Computed values

According to HSE06, ZrRuSr2O6 (P4/mmm) (remark: another spin order may be lower) has a magnetic moment per formula unit of 2.12 μB.
According to r2SCAN, α-TiO (C2/m) (remark: the magnetic order is undecided) has a magnetic moment per formula unit of 0.00 μB.
According to r2SCAN+rVV10, La3SbSe2 (I4/mmm) has a magnetic moment per formula unit of 0.00 μB.
According to r2SCAN, Al3Co14Pr2 (R-3m) (remark: 4f moments left out) has a magnetic moment per formula unit of 21.71 μB.
At the PBEsol level, Sn29Ni16La12Sr4Sb3 (Cmm2) shows a magnetic moment per formula unit of 0.00 μB.
According to r2SCAN+rVV10, Zn2TeS (Pmn21) has a magnetic moment per formula unit of 0.00 μB.
At the r2SCAN level, LiMgAlH6 (P-421m) shows a magnetic moment per formula unit of 0.00 μB.
According to PBEsol, TiCo3 (R-3m) has a magnetic moment per formula unit of 0.54 μB.
At the LDA level, Ag3MnCa2Ge4 (C222) (remark: another spin order may be lower) shows a magnetic moment per formula unit of 3.54 μB.
At the r2SCAN level, WTmC2 (Pnma) (remark: 4f moments left out) shows a magnetic moment per formula unit of 0.00 μB.
According to r2SCAN, TlLa3 (Pm-3m) (remark: the magnetic order is undecided) has a magnetic moment per formula unit of 1.06 μB.
According to r2SCAN+rVV10, MnPSe3 (R-3) has a magnetic moment per formula unit of 0.00 μB.
At the HSE06 level, Pd4Co2Fe3Mn (Pmm2) (remark: another spin order may be lower) shows a magnetic moment per formula unit of 19.41 μB.
According to r2SCAN+rVV10, ZnTcZrLu (P4mm) has a magnetic moment per formula unit of 0.00 μB.
According to r2SCAN, Pd2AgF6 (P42/mnm) has a magnetic moment per formula unit of 1.00 μB.
At the r2SCAN+U+rVV10 level, Mo2MgO4 (Fd-3m) shows a magnetic moment per formula unit of 0.00 μB.
According to revTPSS, NiLa3 (Pnma) has a magnetic moment per formula unit of 0.00 μB.
According to PBEsol, FeCrLa2O6 (Fm-3m) (remark: not the ground state) has a magnetic moment per formula unit of 7.32 μB.
According to PBEsol, ZrHf4N5 (I4/m) has a magnetic moment per formula unit of 0.00 μB.
According to PBE+U, FeMg6LiO8 (P4/mmm) (remark: another spin order may be lower) has a magnetic moment per formula unit of 4.99 μB.
According to r2SCAN+rVV10, C2H2Cl2Cu2N3 (Pnna) has a magnetic moment per formula unit of 1.00 μB.
At the MVS level, Ni5Pd2Co (C2/m) (remark: another spin order may be lower) shows a magnetic moment per formula unit of 6.32 μB.
According to r2SCAN+rVV10, MoMgO4 (Cmcm) has a magnetic moment per formula unit of 0.00 μB.
At the PBEsol level, K4CO5 (P21) shows a magnetic moment per formula unit of 0.00 μB.